First-principles data

1. ScTa2O6 in P321, (21-31) surface: r²SCAN surface energy σ 1.26 J/m^2
2. Bi2SnS4 in R-3m, No. 166: r2SCAN+rVV10 energy above the ground-state hull 48 meV/atom, atomization energy per atom 3.41 eV atom⁻¹, calculated density 6.16 g/cm^3, ΔHf (incl. SOC) -0.336 eV atom⁻¹
3. Li2NpMo2O10 in P-1, No. 2: r2SCAN+U 2p orbital population per O atom (occupied states) 4.7, VBM-referenced center of mass of the occupied O 2p partial DOS -2.20 eV
4. La4O4Se2S in Amm2, No. 38: r²SCAN energy above the ground-state hull 2 meV/atom, atomization energy per atom 6.33 eV atom⁻¹, calculated density 5.90 g/cm^3
5. monoclinic MgV2O6(001) on rhombohedral GaF3(01-12): r2SCAN+rVV10 interfacial work of separation 0.721 J/m^2, smallest cross-interface atomic separation 1.92 angstrom, interfacial dipole energy -1.83 eV
6. Fe3CuSb12 in R-3: r²SCAN theoretical band gap Eg 0.00 eV
7. Ag3VO4 in I-42m: r²SCAN (remark: no self-trapped carrier was found) self-trapping energy EST for electrons 0.00 eV
8. lithium niobite (LiNbO2): B3PW91 theoretical largest energy gap near the Fermi level 2.873 eV, theoretical energy separation between the highest filled and lowest empty states 2.873 eV